crystal	symmetry	theory	result
trigonal TlAcTeO6	P-31c	r²SCAN	unit cell volume 281.0 Å³; number of formula units Z 2
CsTiSSe	Pmm2	DFT-LDA	unit cell volume (Z = 1) 124.8 Å³; volume per atom 31.20 Å³